amorphous Al0.78B0.1Li0.07Si0.05O1.46 | r2SCAN+rVV10 (remark: a learned potential made the glass) | average Born effective charge of Al: 2.73 e | average Born effective charge of B: 2.16 e | average Born effective charge of Li: 1.07 e | average Born effective charge of O: -1.77 e | average Born effective charge of Si: 3.16 e
amorphous Hf80Al20 oxynitride with 50% N | r2SCAN+rVV10 (remark: a learned potential made the glass) | average Born effective charge of Al: 2.88 e | average Born effective charge of Hf: 4.80 e | average Born effective charge of N: -3.18 e | average Born effective charge of O: -2.62 e
amorphous Ca0.38B0.37Si0.25O1.44 | r2SCAN+rVV10 (remark: a learned potential made the glass) | average Born effective charge of B: 2.13 e | average Born effective charge of Ca: 2.36 e | average Born effective charge of O: -1.71 e | average Born effective charge of Si: 3.11 e
amorphous B-N-H-Si (25 at.% N, 23 at.% H and 23 at.% Si, balance B, mass density 1.845 g cm⁻³) | r2SCAN+rVV10 (remark: a learned potential made the glass) | average Born effective charge of B: 1.60 e | average Born effective charge of H: -0.42 e | average Born effective charge of N: -2.29 e | average Born effective charge of Si: 0.86 e
amorphous Si0.55Al0.36Zr0.09O1.82 | r2SCAN+rVV10 (remark: a learned potential made the glass) | average Born effective charge of Al: 2.68 e | average Born effective charge of O: -1.72 e | average Born effective charge of Si: 3.21 e | average Born effective charge of Zr: 4.42 e
an amorphous solid of 75.0% PbO, 25.0% Ga2O3 by moles | r2SCAN+rVV10 (remark: a learned potential made the glass) | average Born effective charge of Ga: 2.85 e | average Born effective charge of O: -2.33 e | average Born effective charge of Pb: 2.75 e
amorphous Sn0.59Al0.22W0.19O2.08 | r2SCAN+rVV10 (remark: a learned potential made the glass) | average Born effective charge of Al: 3.01 e | average Born effective charge of O: -2.02 e | average Born effective charge of Sn: 4.21 e | average Born effective charge of W: 5.42 e
amorphous hafnium silicon oxynitride (Si/(Hf+Si) = 0.38, N/(N+O) = 0.37) | r2SCAN+rVV10 (remark: a learned potential made the glass) | average Born effective charge of Hf: 4.72 e | average Born effective charge of N: -2.80 e | average Born effective charge of O: -2.35 e | average Born effective charge of Si: 3.44 e